Computed values

SOGGA11 run on V3GaC2 (space group P63/mmc) finished: unit cell volume (12 atoms) = 137.2 Å³
r²SCAN+rVV10 run on Sn2TiS3Te3 (space group P3m1, trigonal) (remark: doubtful: two programs disagree under rev-vdW-DF2) finished: unit cell volume (Z = 1) = 237.6 Å³
LDA run on AlBP2 (space group R3m, rhombohedral) finished: unit cell volume (hexagonal axes, 12 atoms) = 186.5 Å³
GGA-PBEsol run on ZrNi2Si2 (space group Fmmm, orthorhombic) finished: unit cell volume = 268.2 Å³, number of formula units Z = 4
HSE06+D3 run on Mg2AsCl (space group R-3m, rhombohedral) finished: unit cell volume (hexagonal axes, Z = 3) = 297.8 Å³, volume per atom = 24.82 Å³
r²SCAN run on Nb6Ni7 (space group R-3m, rhombohedral) finished: unit cell volume (hexagonal axes, 39 atoms) = 533.3 Å³, volume per atom = 13.67 Å³
GGA-PBE run on CoIrGeSi (space group Pmn21) finished: unit cell volume (8 atoms) = 112.1 Å³
LAK run on Ga4BPAs4 (space group Imm2, orthorhombic) finished: unit cell volume = 424.2 Å³, number of formula units Z = 2, volume per atom = 21.21 Å³
r²SCAN+SOC run on LiZnGe (space group F-43m, cubic) finished: unit cell volume = 193.7 Å³, number of atoms in the cell = 12
GGA-PBEsol run on BaSr2Ti3O9 (space group P-3m1) finished: unit cell volume (15 atoms) = 181.0 Å³
rVV10 run on ordered Ge0.5Si0.5CrTe3 (space group R3, rhombohedral) finished: unit cell volume (hexagonal axes) = 861.5 Å³, number of atoms in the cell = 30
r²SCAN run on In5Ga2P3Sb4 (space group R3m) finished: unit cell volume (hexagonal axes) = 1237 Å³, number of atoms in the cell = 42
r²SCAN run on CdGaSbTe (space group R3m, rhombohedral) finished: unit cell volume (hexagonal axes, Z = 3) = 382.3 Å³, volume per atom = 31.86 Å³
r²SCAN run on Nb6MnAs2 (space group P-62m, hexagonal) finished: unit cell volume = 149.8 Å³, number of atoms in the cell = 9
r²SCAN+SOC run on Ti2Co (space group I4/mcm, tetragonal) finished: unit cell volume = 176.7 Å³, number of atoms in the cell = 12, volume per atom = 14.73 Å³
r²SCAN run on Li3MgPb4 (space group Im-3m, cubic) finished: unit cell volume (16 atoms) = 371.5 Å³
GGA-PBEsol run on ordered ZnS0.6Se0.4 (space group C2, monoclinic) finished: unit cell volume = 408.1 Å³, number of atoms in the cell = 20
GGA-PBEsol run on RuPdSn8 (space group I-4c2, tetragonal) finished: unit cell volume (40 atoms) = 917.0 Å³
PET-MAD-S 1.6 (machine-learned potential) run on CaPdAuSi2 (space group F222) finished: unit cell volume = 360.5 Å³, number of atoms in the cell = 20
r²SCAN run on SnV4O12 (space group C2, monoclinic) finished: unit cell volume (34 atoms) = 501.8 Å³, volume per atom = 14.76 Å³
r²SCAN run on HfNbTi2O8 (space group Cmmm, orthorhombic) finished: unit cell volume (Z = 2) = 272.5 Å³
SevenNet-l3i5 (machine-learned potential) run on TiSe2O6 (space group P21/c) finished: unit cell volume (18 atoms) = 271.6 Å³
GGA-PBEsol run on In2AlSb3 (space group Imm2, orthorhombic) finished: unit cell volume (Z = 2) = 392.6 Å³
r²SCAN run on Cs2LiVO4 (space group Pmn21, orthorhombic) finished: unit cell volume = 294.9 Å³, number of formula units Z = 2